Calculated properties

## HgCrF₅ (space group #15)
r2SCAN+U results
effective electron mass at 3° to the a* axis: 0.51 m0
m_e* along b: 0.85 m0
electron effective mass in a direction tilted 3 degrees from the c axis: 0.90 m0

## Sc₃WO (space group #221)
DFT (LDA) results
compression modulus: 146 GPa

## EuZn₂Ge₂ (space group #129)
DFT-r2SCAN results
root-mean-square displacement of europium along the c axis at 298 K: 0.110 Å
square root of the mean-square displacement (MSD) of Eu along an axis normal to c at 298 K: 0.094 Å
root-mean-square displacement of zinc along the c axis at 298 K: 0.097 Å
square root of the mean-square displacement (MSD) of Zn along an axis normal to c at 298 K: 0.112 Å
root-mean-square displacement of germanium along the c axis at 298 K: 0.087 Å
square root of the mean-square displacement (MSD) of Ge along an axis normal to c at 298 K: 0.101 Å

## Cs₂RbKV₂O₇ (space group #12)
DFT-r2SCAN results
V_zz(Cs): -4.76 ×10²¹ V/m²
η of the EFG at Cs: 0.57
Cs NQCC (absolute value): 0.394 MHz
highest Cs NQR frequency: 0.082 MHz
V_zz(Rb): 2.19 ×10²¹ V/m²
η of the EFG at Rb: 0.69

## Zn₃Ti₂O₇ (space group #36)
DFT-HSE06 results
formation enthalpy: -2.30 eV atom⁻¹

## Ag3SnTe2 (space group C2/m)
r2SCAN+rVV10 results
Te 5s orbital occupancy per atom: 1.8
occupied Te 5s band center relative to the Fermi level: -12.13 eV
Te 5p orbital occupancy per atom: 4.6
occupied Te 5p band center relative to the Fermi level: -3.58 eV

## Gd₆NpO₁₂ (space group #148)
r2SCAN+U results
calculated minimum direct band gap: 2.59 eV
calculated electronic band gap E_g with SOC included: 2.33 eV

## BaSrPt2Sn4 (space group Amm2)
DFT-r2SCAN results
real part ε_1 of the complex permittivity for 633 nm light: 3.1
imaginary permittivity ε″ at 633 nm: 13

## YPd₃/3C-SiC(001) contact
r2SCAN with HSE06 band edges results
remark: this method failed its lab check
electron barrier height: 0.81 eV
hole barrier height: 1.41 eV

## CsTbSiS4 (space group P212121), at 600 K
r2SCAN+rVV10 results
median speed of heat-carrying phonons along the highest-κ direction: 1.3 km s⁻¹
median lifetime of phonons carrying heat along the best-conducting direction: 3.7 ps

## CsTiSbO₄ (space group #11)
r2SCAN+rVV10 results
m_e* along b: 0.78 m0
electron effective mass along the c axis: 4.1 m0
conduction-band effective mass along the bc-plane normal: 20 m0

## Sc2Pt6B (space group R-3m)
DFT-r2SCAN results
reflectance (λ = 450 nm): 58 %
reflectance (λ = 550 nm): 57 %
reflectance (λ = 633 nm): 60 %
reflectance (λ = 650 nm): 60 %

## Hf₆PtSn (space group #200), Fe-for-Pt substitution, sublattice concentration 1/4
DFT-PBEsol results
mean density of states in a window of roughly ±0.4 eV centred on E_F: 1.058 states/eV per atom
near-E_F spin polarization: -7.94 %
maximum site-projected spin moment: 1.747 Bohr magnetons

## HfPt₉Zn₂ (space group #123)
DFT-r2SCAN results
reflectance (λ = 450 nm): 67 %
reflectance (λ = 550 nm): 60 %
reflectance (λ = 633 nm): 54 %
reflectance (λ = 650 nm): 53 %

## I4/mcm Mo2B(101) on Fm-3m HfN(100)
r2SCAN+rVV10 results
interface separation energy: 3.41 J/m^2
shortest interatomic distance across the interface: 2.13 Å
ΔΦ (Mo₂B relative to HfN): 1.86 eV

## SrCrO₄ (space group #62), keeping the BaCrO₄ lattice
DFT-HSE06 results
median energy of optical excitations: 7.627 eV

## SrScCu10 (space group Pmmm)
DFT-r2SCAN results
average Sr Bader charge: 1.33 e
average Sc Bader charge: 1.66 e
average Cu Bader charge: -0.30 e

## wurtzite MgTe, I-for-Te substitution
r2SCAN+rVV10 with HSE06 band edges results
remark: further charges may be stable
zero-phonon line energy E_ZPL for capture of a hole by the defect with charge -1: 3.18 eV
reorganization energy for hole capture by the q = -1 defect: 0.79 eV
average phonon energy for hole capture in charge state -1: 23 meV
lower limit on the Huang–Rhys factor for hole capture by a center of charge -1: 35.0
classical barrier ΔE_b for non-radiative hole capture in the -1 charge state: 1.82 eV
E_em (radiative h⁺ capture, initial charge -1): 2.39 eV

## CrTi₃Se₆ (space group #148)
DFT-r2SCAN results
15 component of the elastic stiffness tensor in Voigt notation: -4.4 GPa

## SiO₂ (space group #20)
r2SCAN+D4 results
frequency of the lowest Γ-point optical mode (negative values denote imaginary frequencies): 54.68 1/cm
average high-frequency dielectric constant: 2.187
directionally averaged long-wavelength refractive index: 1.479
experiment: SiO2 (phase not stated): electronic permittivity 2.3 (from n squared); SiO2 (quartz, P3121): refractive index 1.542 (single crystal, at 589.3 nm, birefringent)

## CaLaMnCrO₆ (space group #7)
r2SCAN+U results
B/G: 1.83
speed of sound (longitudinal): 7.61 km s⁻¹
speed of sound (transverse waves): 4.28 km s⁻¹
average elastic wave velocity v_m: 4.76 km s⁻¹
Debye temp.: 636 K
minimum lattice contribution to the thermal conductivity: 1.8 W/m·K

## AgCuInGaTe4 (space group I-4), Si on Ga's site, in the growth that favours it most
r2SCAN+rVV10 with HSE06 band edges results
formation energy in the +1 charge state with the Fermi level at the valence band maximum: 0.04 eV
formation energy in the 0 charge state with the Fermi level at the valence band maximum: 1.14 eV
formation energy in the -1 charge state with the Fermi level at the valence band maximum: 2.28 eV

## a-Ti₀.₆₃Nb₀.₂₄La₀.₁₃O₂.₀₅₅
r2SCAN+rVV10 results
remark: a learned potential made the glass
density d: 4.46 g/cc

## AuPbBi (space group #216)
DFT-r2SCAN results
remark: without LO-TO splitting
highest phonon wavenumber at q = 0 (without LO–TO splitting): 80 1/cm